Computed values

Compound, Symmetry, Functional, Result
Ba₂O(O₂), "I4₁/amd, No. 141", "PET-MAD, harmonic, at constant volume, on a structure that the potential relaxed and DFT didn't", "lattice specific heat C_v at 298 K (harmonic phonons, ML potential) 110.5 J/(mol K)"
ScNbFeRu, "P4mm, No. 99", DFT (r2SCAN), ΔE_hull 98 meV/atom; cohesive energy (E_coh) 5.63 eV atom⁻¹; electronic DOS g(E_F) 0.36 per eV per atom; bare Sommerfeld coefficient 3.36 mJ/(mol K²); mass density 7.90 g/cm^3